First-principles data

crystal, symmetry, theory, result
orthorhombic Mg6Au5As, Immm, DFT-r2SCAN, energy above the ground-state hull 80 meV atom⁻¹; energy of cohesion 3.07 eV atom⁻¹; DOS at the Fermi level 0.32 per eV per atom; bare Sommerfeld coefficient 9.0 mJ/(mol K²); density 9.39 g/cc; energy of formation including the spin-orbit interaction -0.558 eV atom⁻¹
orthorhombic CsNiNp2S4, Cmcm, DFT-r2SCAN, energy above the ground-state hull 18 meV atom⁻¹; energy of cohesion 4.95 eV atom⁻¹; DOS at the Fermi level 0.35 per eV per atom; bare Sommerfeld coefficient 6.56 mJ/(mol K²); density 6.61 g/cc; energy of formation including the spin-orbit interaction -1.673 eV atom⁻¹
hexagonal GdMgCu, P-62m, DFT-r2SCAN, energy above the ground-state hull 4 meV atom⁻¹; energy of cohesion 3.38 eV atom⁻¹; DOS at the Fermi level 0.75 per eV per atom; bare Sommerfeld coefficient 5.31 mJ/(mol K²); density 6.25 g/cc
hexagonal Sc2Ga, P63/mmc, DFT-r2SCAN, energy above the ground-state hull 0.0 meV atom⁻¹; energy of cohesion 4.17 eV atom⁻¹; DOS at the Fermi level 0.82 per eV per atom; bare Sommerfeld coefficient 5.76 mJ/(mol K²); density 4.35 g/cc
tetragonal Pt2NiSn, I4/mmm, DFT-r2SCAN, energy above the ground-state hull 60 meV atom⁻¹; energy of cohesion 5.13 eV atom⁻¹; DOS at the Fermi level 0.45 per eV per atom; bare Sommerfeld coefficient 4.20 mJ/(mol K²); density 15.54 g/cc; energy of formation including the spin-orbit interaction -0.280 eV atom⁻¹
orthorhombic HfFeSn, Cmcm, DFT-r2SCAN, energy above the ground-state hull 127 meV atom⁻¹; energy of cohesion 4.90 eV atom⁻¹; DOS at the Fermi level 0.55 per eV per atom; bare Sommerfeld coefficient 3.87 mJ/(mol K²); density 10.9 g/cc; energy of formation including the spin-orbit interaction -0.137 eV atom⁻¹
orthorhombic Eu3Au, Pnma, DFT-r2SCAN, energy above the ground-state hull 0.0 meV atom⁻¹; energy of cohesion 2.98 eV atom⁻¹; DOS at the Fermi level 1.05 per eV per atom; bare Sommerfeld coefficient 9.92 mJ/(mol K²); density 7.89 g/cc; energy of formation including the spin-orbit interaction -0.504 eV atom⁻¹
cubic Ca7Y, Fm-3m, DFT-r2SCAN, energy above the ground-state hull 53 meV atom⁻¹; energy of cohesion 2.29 eV atom⁻¹; DOS at the Fermi level 0.68 per eV per atom; bare Sommerfeld coefficient 12.80 mJ/(mol K²); density 1.85 g/cc
Ru2MnAl, P4/mmm, DFT-r2SCAN, energy above the ground-state hull 24 meV atom⁻¹; energy of cohesion 5.32 eV atom⁻¹; DOS at the Fermi level 0.60 per eV per atom; bare Sommerfeld coefficient 5.68 mJ/(mol K²); density 8.90 g/cc
orthorhombic Sc6GaS4, Cmcm, DFT-r2SCAN, energy above the ground-state hull 0.0 meV atom⁻¹; energy of cohesion 5.23 eV atom⁻¹; DOS at the Fermi level 0.53 per eV per atom; bare Sommerfeld coefficient 13.6 mJ/(mol K²); density 3.75 g/cc
monoclinic La4AuSn, P21/m, DFT-r2SCAN, energy above the ground-state hull 55 meV atom⁻¹; energy of cohesion 4.37 eV atom⁻¹; DOS at the Fermi level 0.92 per eV per atom; bare Sommerfeld coefficient 13.02 mJ/(mol K²); density 7.67 g/cc; energy of formation including the spin-orbit interaction -0.646 eV atom⁻¹
cubic ZrHg3, Pm-3m, DFT-r2SCAN, energy above the ground-state hull 6 meV atom⁻¹; energy of cohesion 1.89 eV atom⁻¹; DOS at the Fermi level 0.81 per eV per atom; bare Sommerfeld coefficient 7.60 mJ/(mol K²); density 13.43 g/cc; energy of formation including the spin-orbit interaction -0.178 eV atom⁻¹